Simulation summary

Within r2SCAN meta-GGA, La8Co3Ru (Cm) is found to have a formation energy of 0.01 eV per atom.
Within HSEsol, CdBe3Se4 (P21) is found to have a formation energy of -0.87 eV per atom.